First-principles data

DFT-r2SCAN predicts that LiInP2O7 (space group P21) has a C_V at 50 K of 26 J/(mol K), a C_V at 100 K of 70 J/(mol K), a C_V at 200 K of 136 J/(mol K), a C_V at 298 K of 177 J/(mol K), a C_V at 600 K of 236 J/(mol K) and a C_V at 1000 K of 258 J/(mol K).
DFT-r2SCAN gives Sc4TiIn3 (space group I4/mmm) an energy above hull (E_hull) of 6 meV atom⁻¹, an atomisation energy per atom of 3.95 eV atom⁻¹, an electronic DOS g(E_F) of 0.52 per eV per atom, a band value of the electronic specific heat coefficient of 9.76 mJ/(mol K²) and a density of 5.38 g/cm^3.
r2SCAN+U predicts that CuCo2(AsO4)2 (space group P-1, #2) has a S_vib(50 K) of 17 J/(mol K), a S_vib(100 K) of 65 J/(mol K), a S_vib(200 K) of 166 J/(mol K), a S_vib(298 K) of 252 J/(mol K), a S_vib(600 K) of 442 J/(mol K) and a S_vib(1000 K) of 597 J/(mol K).
PBEsol+DMFT predicts that PtCo2Rh3Al6 (space group Cmmm, #65) has a Sommerfeld coefficient γ of 25.28 mJ/(mol K²).
DFT-r2SCAN gives Mg2Rh5P3 (space group Cmc21, #36) an energy above hull (E_hull) of 78 meV atom⁻¹, an atomisation energy per atom of 4.83 eV atom⁻¹, an electronic DOS g(E_F) of 0.29 per eV per atom, a band value of the electronic specific heat coefficient of 6.9 mJ/(mol K²) and a density of 7.72 g/cm^3.
In the lab, CaSO4 (insoluble anhydrite, Cmcm) shows a standard entropy of 106.7 J/(mol K) (298.15 K). a learned potential, harmonic, on a structure that the potential relaxed and DFT didn't gives calcium sulfate (CaSO4) (space group P21/c, #14) a MLIP ratio of the top to the bottom of the first phonon gap (1 if gapless) of 1.27, an E_ZP (ML potential) of 93.1 meV atom⁻¹ and a harmonic lattice entropy at 298 K from ML force field phonons of 107.4 J/(mol K).
PBEsol+DMFT gives Sc3Ni2Zn (space group P4/mmm) a Sommerfeld coefficient γ of 10.986 mJ/(mol K²).
DFT-r2SCAN gives Zr3RhAl3 (space group Cmcm) an energy above hull (E_hull) of 69 meV atom⁻¹, an atomisation energy per atom of 5.40 eV atom⁻¹, an electronic DOS g(E_F) of 0.69 per eV per atom, a band value of the electronic specific heat coefficient of 11.34 mJ/(mol K²) and a density of 5.85 g/cm^3.
PBEsol+DMFT gives FeCo2Ge4 (space group C2/m, #12) a Sommerfeld coefficient γ of 23.478 mJ/(mol K²).
PET-MAD, harmonic, at constant volume, on a structure that the potential relaxed and DFT didn't gives InMo2N3 (space group P-6m2, #187) a harmonic heat capacity at 298 K by a learned potential of 113.4 J/(mol K).
DFT-r2SCAN predicts that La2Ni3ZnP4 (space group P-4m2) has an energy above hull (E_hull) of 45 meV atom⁻¹, an atomisation energy per atom of 4.68 eV atom⁻¹, an electronic DOS g(E_F) of 0.33 per eV per atom, a band value of the electronic specific heat coefficient of 7.7 mJ/(mol K²) and a density of 6.67 g/cm^3.
DFT-r2SCAN predicts that BiHfSnO6 (space group P42nm) has an energy above hull (E_hull) of 104 meV atom⁻¹, an atomisation energy per atom of 5.38 eV atom⁻¹, an electronic DOS g(E_F) of 0.20 per eV per atom, a band value of the electronic specific heat coefficient of 4.32 mJ/(mol K²), a density of 8.35 g/cm^3 and a ΔE_f with SOC of -2.103 eV atom⁻¹.
DFT-r2SCAN gives La5Pt2In4 (space group Pbam, #55) an energy above hull (E_hull) of 0.0 meV atom⁻¹, an atomisation energy per atom of 4.61 eV atom⁻¹, an electronic DOS g(E_F) of 0.64 per eV per atom, a band value of the electronic specific heat coefficient of 16.5 mJ/(mol K²), a density of 8.34 g/cm^3 and a ΔE_f with SOC of -0.912 eV atom⁻¹.
DFT-r2SCAN predicts that magnesium metagermanate ilmenite (MgGeO3) has a C_V at 50 K of 4.5 J/(mol K), a C_V at 100 K of 23.0 J/(mol K), a C_V at 200 K of 63.0 J/(mol K), a C_V at 298 K of 87.5 J/(mol K), a C_V at 600 K of 113.0 J/(mol K) and a C_V at 1000 K of 120.5 J/(mol K).
DFT-r2SCAN gives Ca2Mn2C3 (space group C2/m, #12) an energy above hull (E_hull) of 109 meV atom⁻¹, an atomisation energy per atom of 4.87 eV atom⁻¹, an electronic DOS g(E_F) of 0.34 per eV per atom, a band value of the electronic specific heat coefficient of 5.60 mJ/(mol K²) and a density of 4.07 g/cm^3.
DFT-r2SCAN gives V4MoFe (space group P4/mmm) an energy above hull (E_hull) of 0.0 meV atom⁻¹, an atomisation energy per atom of 4.93 eV atom⁻¹, an electronic DOS g(E_F) of 0.61 per eV per atom, a band value of the electronic specific heat coefficient of 8.70 mJ/(mol K²) and a density of 7.37 g/cm^3.
DFT-r2SCAN gives ZrIrCuAl (space group F-43m, #216) an energy above hull (E_hull) of 74 meV atom⁻¹, an atomisation energy per atom of 5.77 eV atom⁻¹, an electronic DOS g(E_F) of 0.67 per eV per atom, a band value of the electronic specific heat coefficient of 6.32 mJ/(mol K²), a density of 9.99 g/cm^3 and a ΔE_f with SOC of -0.688 eV atom⁻¹.
DFT-r2SCAN predicts that Y4CPS2 (space group P2/m) has an energy above hull (E_hull) of 29 meV atom⁻¹, an atomisation energy per atom of 6.00 eV atom⁻¹, an electronic DOS g(E_F) of 0.20 per eV per atom, a band value of the electronic specific heat coefficient of 3.76 mJ/(mol K²) and a density of 4.66 g/cm^3.
DFT-r2SCAN gives TiVMnCo (space group F-43m, #216) an energy above hull (E_hull) of 137 meV atom⁻¹, an atomisation energy per atom of 4.51 eV atom⁻¹, an electronic DOS g(E_F) of 0.64 per eV per atom, a band value of the electronic specific heat coefficient of 6.04 mJ/(mol K²) and a density of 7.13 g/cm^3.
DFT-r2SCAN gives MnFe7 (space group I4/mmm, #139) a C_V at 50 K of 32.8 J/(mol K), a C_V at 100 K of 105.6 J/(mol K), a C_V at 200 K of 166.4 J/(mol K), a C_V at 298 K of 183.2 J/(mol K), a C_V at 600 K of 195.2 J/(mol K) and a C_V at 1000 K of 198.4 J/(mol K).
DFT-r2SCAN predicts that SrAuSn2 (space group P21/m, #11) has an energy above hull (E_hull) of 6 meV atom⁻¹, an atomisation energy per atom of 3.54 eV atom⁻¹, an electronic DOS g(E_F) of 0.30 per eV per atom, a band value of the electronic specific heat coefficient of 2.80 mJ/(mol K²), a density of 7.88 g/cm^3 and a ΔE_f with SOC of -0.614 eV atom⁻¹.
r2SCAN+rVV10 gives boron trichloride (BCl3) (space group P63/m, #176) a C_V at 50 K of 38.8 J/(mol K), a C_V at 100 K of 53.2 J/(mol K), a C_V at 200 K of 69.6 J/(mol K), a C_V at 298 K of 79.2 J/(mol K), a C_V at 600 K of 92.0 J/(mol K) and a C_V at 1000 K of 96.8 J/(mol K).
r2SCAN+rVV10 gives BaCu2SiSe3S (space group P1) a C_V at 50 K of 80.0 J/(mol K), a C_V at 100 K of 131.2 J/(mol K), a C_V at 200 K of 171.2 J/(mol K), a C_V at 298 K of 184.8 J/(mol K), a C_V at 600 K of 195.2 J/(mol K) and a C_V at 1000 K of 198.4 J/(mol K).
PBEsol+DMFT predicts that Pd3Al (space group Pm-3m, #221) (on the lattice of Pd3Sn) has a Sommerfeld coefficient γ of 6.488 mJ/(mol K²).
As measured, Sr (Fm-3m) has a linear thermal expansion coefficient of 22.5 10⁻⁶/K (fcc, 293 K), a Grüneisen parameter of 1.1 (fcc, 293 K), a heat capacity of 26.4 J/(mol K) (298 K) and a standard entropy of 54.4 J/(mol K) (298 K). DFT (LDA) predicts that face-centered cubic strontium (Sr) has a coefficient of linear expansion at 300 K averaged over the three principal axes of 19.28 ppm/°C, an overall Grueneisen parameter (T = 300 K) of 0.971, a C_p at 300 K of 25.08 J/(mol K) and a 298.15 K entropy of 52.05 J/(mol K).
PBEsol+DMFT gives V4Co3Os (space group Im-3m) a Sommerfeld coefficient γ of 116.80 mJ/(mol K²).
DFT-r2SCAN gives CaNi5Sb3 (space group Cmcm, #63) an energy above hull (E_hull) of 29 meV atom⁻¹, an atomisation energy per atom of 4.00 eV atom⁻¹, an electronic DOS g(E_F) of 0.51 per eV per atom, a band value of the electronic specific heat coefficient of 10.80 mJ/(mol K²), a density of 7.45 g/cm^3 and a ΔE_f with SOC of -0.330 eV atom⁻¹.
r2SCAN+U gives MgFeP2O7 (space group P-1) a C_V at 50 K of 22 J/(mol K), a C_V at 100 K of 68 J/(mol K), a C_V at 200 K of 136 J/(mol K), a C_V at 298 K of 177 J/(mol K), a C_V at 600 K of 236 J/(mol K) and a C_V at 1000 K of 258 J/(mol K).
PBEsol+DMFT gives TiTa3Si2 (space group Fmm2, #42) (+0.5% biaxial strain in the (001) plane) a Sommerfeld coefficient γ of 9.504 mJ/(mol K²).
DFT-r2SCAN gives NdCu2Ge2 (space group I4/mmm, #139) an energy above hull (E_hull) of 0.0 meV atom⁻¹, an electronic DOS g(E_F) of 0.24 per eV per atom, a band value of the electronic specific heat coefficient of 2.85 mJ/(mol K²) and a density of 7.94 g/cm^3.
DFT-r2SCAN predicts that Sc3Ru3AlGe2 (space group P-62m) has an energy above hull (E_hull) of 0.0 meV atom⁻¹, an atomisation energy per atom of 5.53 eV atom⁻¹, an electronic DOS g(E_F) of 0.40 per eV per atom, a band value of the electronic specific heat coefficient of 8.55 mJ/(mol K²) and a density of 7.02 g/cm^3.
DFT-r2SCAN gives Pr2Zr2O7 (space group Fd-3m) a S_vib(50 K) of 21 J/(mol K), a S_vib(100 K) of 67 J/(mol K), a S_vib(200 K) of 164 J/(mol K), a S_vib(298 K) of 244 J/(mol K), a S_vib(600 K) of 414 J/(mol K) and a S_vib(1000 K) of 549 J/(mol K).